First-principles data

r2SCAN gives Ag2Zn2Al intermetallic (C2/c, monoclinic) an interband ε2 (3 eV) of 16 and an interband ε2 (5 eV) of 2.7.
r2SCAN gives Hf2Pd3In intermetallic (Cmmm, orthorhombic) an interband ε2 (0.5 eV) of 67, an interband ε2 (0.75 eV) of 54, an interband ε2 (1 eV) of 38, an interband ε2 (1.25 eV) of 24, an interband ε2 (1.5 eV) of 18 and an interband ε2 (2 eV) of 11.
r2SCAN gives Ca2Pt7 intermetallic (R-3m, rhombohedral) an interband ε2 (3 eV) of 10 and an interband ε2 (5 eV) of 6.2.
r²SCAN+rVV10 predicts that europium ruthenium boride (EuRuB) (P4/nmm, tetragonal) has an interband ε2 (3 eV) of 8.0 and an interband ε2 (5 eV) of 7.2.
r2SCAN gives SrCuZn3 (Cmcm) an interband ε2 (3 eV) of 4.5 and an interband ε2 (5 eV) of 3.6.
r2SCAN predicts that NiInNbSe3 (P21/m) has an interband ε2 (3 eV) of 12 and an interband ε2 (5 eV) of 10.
r2SCAN gives LuGa intermetallic (Cmcm, orthorhombic) an interband ε2 (0.5 eV) of 30, an interband ε2 (0.75 eV) of 28, an interband ε2 (1 eV) of 26, an interband ε2 (1.25 eV) of 21, an interband ε2 (1.5 eV) of 21 and an interband ε2 (2 eV) of 14.
r2SCAN gives RhIr4 intermetallic (I4/m, tetragonal) an interband ε2 (0.5 eV) of 107, an interband ε2 (0.75 eV) of 70, an interband ε2 (1 eV) of 49, an interband ε2 (1.25 eV) of 39, an interband ε2 (1.5 eV) of 40 and an interband ε2 (2 eV) of 36.
r2SCAN predicts that Zr4ON (C2/c) has an interband ε2 (0.5 eV) of 57, an interband ε2 (0.75 eV) of 36, an interband ε2 (1 eV) of 36, an interband ε2 (1.25 eV) of 33, an interband ε2 (1.5 eV) of 23 and an interband ε2 (2 eV) of 18.
r2SCAN predicts that Mg5Pd6Sb (Cmmm) has an interband ε2 (0.5 eV) of 78, an interband ε2 (0.75 eV) of 47, an interband ε2 (1 eV) of 28, an interband ε2 (1.25 eV) of 15, an interband ε2 (1.5 eV) of 11 and an interband ε2 (2 eV) of 7.4.
r2SCAN gives magnesium cobalt germanide (Mg2CoGe) (P63/mmc, hexagonal) an interband ε2 (3 eV) of 20 and an interband ε2 (5 eV) of 8.0.
r2SCAN predicts that HfZrIn intermetallic (I4mm, tetragonal) has an interband ε2 (3 eV) of 16 and an interband ε2 (5 eV) of 12.